Computed values

crystal  space group  case  functional  result
Mn$_3$Cr$_2$V$_4$  P$\bar{3}$m1  -  PET-OMat-S (machine-learned potential)  formation enthalpy -0.2 eV atom⁻¹
NiAuGa2Te4  I-4  -  HSE06  theoretical E$_g$ (direct) 0.79 eV
Be(0001) on TiO2-ended SrTiO3(001) (cubic perovskite structure)  -  -  r2SCAN+rVV10 with HSE06 band edges  n-type Schottky barrier 0.67 eV
perovskite potassium copper fluoride  I4/mcm  -  r2SCAN  average phonon frequency of the K atoms 124 cm⁻¹; average phonon frequency of the Cu atoms 222 cm⁻¹; average phonon frequency of the F atoms 253 cm⁻¹
V$_2$UK$_3$Se$_6$  C2/m  -  r2SCAN+rVV10  energy above the hull (EAH) 0.0 meV atom⁻¹; cohesive energy E$_c$ 4.30 eV atom⁻¹; mass per unit volume 5.09 g cm⁻³; E$_{form}$ (SOC) -1.398 eV atom⁻¹
BaGaPO  P3m1  -  r2SCAN  upper limit of the phonon spectrum 645 cm⁻¹; highest zone-center longitudinal optical phonon frequency 644 cm⁻¹; average phonon frequency ⟨ω⟩ 223 cm⁻¹; Debye characteristic temperature from the first moment of the phonon spectrum 427 K; max. phononic bandgap width 144 cm⁻¹; zero-point energy correction 41.4 meV atom⁻¹
AlB3As4  R3m  on the lattice of AlB3P4  PBEsol  lowest ω$_{opt}$(Γ) (< 0 if imaginary) 30.13 cm⁻¹
Al$_2$K$_2$Sb$_2$O$_7$  P$\bar{3}$m1  -  r2SCAN  Fröhlich coupling constant α for electrons 2.99; electron polaron binding energy 136 meV; m*$_{pol}$ (electron) 1.3 m₀; hole Fröhlich coupling constant 7.58; average energy of the polar longitudinal-optic modes 44 meV